[r2SCAN+rVV10 with HSE06 band edges] Bi(0001)/1L-TiS3 (remark: this method failed a lab check: a barrier's change between two contacts, against spectra): electron barrier = 0.286 eV, hole barrier = 0.829 eV
[r2SCAN with HSE06 band edges] AlAs(110) contacted by Ru2Si (remark: this method failed a lab check: a barrier's change between two contacts on one III–V crystal; this method failed a lab check: a barrier's change between two nitrides or other such compounds on Si or Ge): electron barrier = 0.78 eV, hole barrier = 1.21 eV
[r2SCAN with HSE06 band edges] Si(111) contacted by C49-TiSi2, with Ga segregation (remark: this method failed its lab check): electron barrier = 0.53 eV, hole barrier = 0.59 eV
[r2SCAN+rVV10 with HSE06 band edges] Co2MnSn(110)/LaYO3(100) stack (remark: this method failed a lab check: a barrier's change between two metals on one substrate): electron barrier = 3.00 eV, hole barrier = 3.35 eV